When stishovite (SiO2) [P42/mnm] (+2.4% shear strain between [100] and [001]) is calculated with DFT-LDA, the static k value is 10. As measured, unstrained SiO2 (amorphous) has a static permittivity of 3.78 (298 K).
We ran DFT (PBEsol) on tetragonal YAgTe2 [No. 113] (remark: doubtful) and found that its static k value is 19.
We ran DFT (PBEsol) on HfSiC2 [R3m] (remark: doubtful) and found that its static k value is 17.
We ran DFT (PBE) on trigonal ordered Cd0.25Zn0.75S [No. 156] ((10-10) plane strained biaxially by +1.5%, remaining dimensions unchanged) and found that its static k value is 10.
When half-Heusler HfIrSb is calculated with DFT (r2SCAN), the static k value is 20.
When orthorhombic SiIBr [No. 62] is calculated with r2SCAN+D4, the static k value is 5.
When YGaN2 [P-4m2] is calculated with DFT (PBEsol), the static k value is 14.
We ran DFT (r2SCAN) on fluorite TiO2 [No. 225] (under 6 GPa) and found that its static k value is 288. In the lab, TiO2 (rutile, P42/mnm) at ambient pressure shows a static permittivity of 100 (298 K).
We ran r2SCAN+rVV10 on orthorhombic Rb2BeSe2 [No. 72] and found that its static k value is 7.
When cubic Sr3PbF8 [No. 221] is calculated with DFT (PBE), the static k value is 11.
When KBaSb [F-43m] is calculated with DFT (r2SCAN), the static k value is 9.
When rhombohedral ordered KCl0.5Br0.5 [No. 166] (under biaxial strain of -2% in the (0001) plane) is calculated with DFT (PBEsol), the static k value is 5.